DFT results

IrTiV2 (F-43m)
functional: r²SCAN
bare conduction-electron plasma energy Ep: 4.26 eV
lowest plasmon energy: 13.58 eV
percentage of solar radiation absorbed by an opaque slab: 39 %
visible light transmission (VLT) through a 10 nm film: 14 %
mean imaginary part of the interband dielectric function from 800 to 2500 nm: 41

Ag4BaCaIn2 (R-3m)
functional: r²SCAN
bare conduction-electron plasma energy Ep: 4.93 eV
lowest principal unscreened plasma frequency: 2.75 eV
lowest plasmon energy: 8.22 eV
−Re(ε)/Im(ε) at a wavelength of 633 nm: 1.2
percentage of solar radiation absorbed by an opaque slab: 33 %
visible light transmission (VLT) through a 10 nm film: 49 %

CLa2Ru2Si2 (C2/m)
functional: r²SCAN
bare conduction-electron plasma energy Ep: 2.63 eV
lowest principal unscreened plasma frequency: 1.97 eV
lowest plasmon energy: 14.64 eV
percentage of solar radiation absorbed by an opaque slab: 52 %
visible light transmission (VLT) through a 10 nm film: 29 %
hyperbolic window width: 0.00 eV

AlPt2Y6 (Immm)
functional: r²SCAN
bare conduction-electron plasma energy Ep: 1.68 eV
lowest principal unscreened plasma frequency: 1.59 eV
lowest plasmon energy: 12.71 eV
−Re(ε)/Im(ε) at a wavelength of 633 nm: 0.26
percentage of solar radiation absorbed by an opaque slab: 43 %
visible light transmission (VLT) through a 10 nm film: 30 %

AuLa2PdZn4 (Amm2)
functional: r²SCAN
bare conduction-electron plasma energy Ep: 3.79 eV
lowest principal unscreened plasma frequency: 3.11 eV
lowest plasmon energy: 12.29 eV
−Re(ε)/Im(ε) at a wavelength of 633 nm: 0.06
percentage of solar radiation absorbed by an opaque slab: 39 %
visible light transmission (VLT) through a 10 nm film: 22 %

CTe2Y3 (Immm)
functional: r2SCAN+rVV10
bare conduction-electron plasma energy Ep: 3.23 eV
lowest principal unscreened plasma frequency: 1.88 eV
lowest plasmon energy: 1.16 eV
interband absorption edge: 0.36 eV
spectral width of the transmission window above the plasmon: 0.33 eV
percentage of solar radiation absorbed by an opaque slab: 65 %

CaPt6Sc5 (Cmmm)
functional: r²SCAN
bare conduction-electron plasma energy Ep: 6.31 eV
lowest principal unscreened plasma frequency: 5.97 eV
lowest plasmon energy: 11.91 eV
−Re(ε)/Im(ε) at a wavelength of 633 nm: 0.74
percentage of solar radiation absorbed by an opaque slab: 34 %
visible light transmission (VLT) through a 10 nm film: 47 %

Ag5Al7Y (Imm2)
functional: r²SCAN
bare conduction-electron plasma energy Ep: 4.60 eV
lowest principal unscreened plasma frequency: 4.07 eV
lowest plasmon energy: 12.97 eV
−Re(ε)/Im(ε) at a wavelength of 633 nm: 0.08
percentage of solar radiation absorbed by an opaque slab: 36 %
visible light transmission (VLT) through a 10 nm film: 14 %